Computed values

Compound, Symmetry, Theory, vib. free energy (50 K) [meV per atom], vib. free energy (100 K) [meV per atom], vib. free energy (200 K) [meV per atom], vib. free energy (298 K) [meV per atom], vib. free energy (600 K) [meV per atom], vib. free energy (1000 K) [meV per atom]
La2ZnSe4, Fd-3m, r2SCAN+rVV10, 21, 14, -12, -51, -212, -486